Compound; Symmetry; System; Functional; Remark; Most negative thermodynamically stable charge state [e]
HZO (HfZrO4); Pc, no. 7; vacant Hf site next to a vacant O site, an ordered alloy; hybrid DFT (HSE06); "v_Hf–v_O(-6) may not be converged; shallow levels aren't counted"; -6
monoclinic hafnium oxide; -; F substitutional on O next to a vacant Hf site; hybrid DFT (HSE06); shallow levels aren't counted; -3